1. TlHg3Ba4 (space group No. 139): r²SCAN Ba 5p orbital occupancy per atom 6.0, occupied Ba 5p band center relative to the Fermi level -14.30 eV, Hg 5d orbital occupancy per atom 10, occupied Hg 5d band center relative to the Fermi level -7.49 eV, Tl 6s orbital occupancy per atom 1.8, occupied Tl 6s band center relative to the Fermi level -6.33 eV
2. TlLiSeO4 (space group No. 173): r²SCAN Tl 6s orbital occupancy per atom 1.9, Tl 6s-band center vs. VBM (occupied states) -2.09 eV, Tl 6p orbital occupancy per atom 0.5, Tl 6p-band center vs. VBM (occupied states) -2.51 eV, Se 4p orbital occupancy per atom 1.4, Se 4p-band center vs. VBM (occupied states) -5.45 eV
3. Ni4InSn6 (space group I-42m): r²SCAN Sn 5s orbital occupancy per atom 1.5, occupied Sn 5s band center relative to the Fermi level -7.67 eV, Sn 5p orbital occupancy per atom 2.6, occupied Sn 5p band center relative to the Fermi level -3.91 eV
4. Ba2ScGaO5 (space group Imma): r²SCAN Ga 4p orbital occupancy per atom 0.9, Ga 4p-band center vs. VBM (occupied states) -3.45 eV, O 2p orbital occupancy per atom 5.2, O 2p-band center vs. VBM (occupied states) -1.72 eV
5. Ru2Ca2B2C (space group No. 12): r²SCAN Ru 4d orbital occupancy per atom 7.2, occupied Ru 4d band center relative to the Fermi level -3.60 eV, B 2p orbital occupancy per atom 2.6, occupied B 2p band center relative to the Fermi level -2.95 eV, C 2p orbital occupancy per atom 3.3, occupied C 2p band center relative to the Fermi level -4.17 eV
6. Pt5Zn2Si (space group Pbam): r²SCAN Pt 5d orbital occupancy per atom 9.2, occupied Pt 5d band center relative to the Fermi level -3.65 eV, Zn 3d orbital occupancy per atom 10, occupied Zn 3d band center relative to the Fermi level -7.43 eV, Si 3p orbital occupancy per atom 2.9, occupied Si 3p band center relative to the Fermi level -5.38 eV
7. KGeSe3 (space group No. 2): r2SCAN+rVV10 K 3p orbital occupancy per atom 6.0, K 3p-band center vs. VBM (occupied states) -13.40 eV, Ge 4s orbital occupancy per atom 1.3, Ge 4s-band center vs. VBM (occupied states) -9.32 eV, Ge 4p orbital occupancy per atom 2.3, Se 4p orbital occupancy per atom 4.5
8. AgNd3SiSe7 (space group No. 173): r2SCAN+rVV10 Ag 4d orbital occupancy per atom 9.7, Ag 4d-band center vs. VBM (occupied states) -3.96 eV, Nd 5d orbital occupancy per atom 1.8, Si 3p orbital occupancy per atom 2.3, Se 4p orbital occupancy per atom 4.6, Se 4p-band center vs. VBM (occupied states) -2.33 eV
9. CaZnIn2 (space group Cmcm): r²SCAN Zn 3d orbital occupancy per atom 10, occupied Zn 3d band center relative to the Fermi level -7.78 eV, In 5s orbital occupancy per atom 1.4, occupied In 5s band center relative to the Fermi level -5.67 eV, In 5p orbital occupancy per atom 2.7, occupied In 5p band center relative to the Fermi level -2.87 eV
10. BaCuF6 (space group R-3m): r²SCAN Ba 5p orbital occupancy per atom 6.0, occupied Ba 5p band center relative to the Fermi level -8.90 eV, Cu 3d orbital occupancy per atom 8.6, occupied Cu 3d band center relative to the Fermi level -4.37 eV, F 2p orbital occupancy per atom 5.6, occupied F 2p band center relative to the Fermi level -2.18 eV
11. ordered Sr3Sb0.5P1.5 (space group No. 11): r2SCAN+rVV10 Sb 5s orbital occupancy per atom 1.8, Sb 5s-band center vs. VBM (occupied states) -8.00 eV, Sb 5p orbital occupancy per atom 5.0, Sb 5p-band center vs. VBM (occupied states) -1.11 eV, P 3p orbital occupancy per atom 4.9, P 3p-band center vs. VBM (occupied states) -1.35 eV
12. ZnPd2RhSc4 (space group No. 166): r²SCAN Sc 3d orbital occupancy per atom 1.8, occupied Sc 3d band center relative to the Fermi level -2.26 eV, Rh 4d orbital occupancy per atom 8.4, occupied Rh 4d band center relative to the Fermi level -2.76 eV, Pd 4d orbital occupancy per atom 9.3, occupied Pd 4d band center relative to the Fermi level -3.73 eV